Simulation summary

## rhombohedral Ba2NiLi in R3m
vdW-DF3-opt2 results
unit cell volume (hexagonal axes): 413.5 Å³
number of atoms in the cell: 12
volume per atom: 34.46 Å³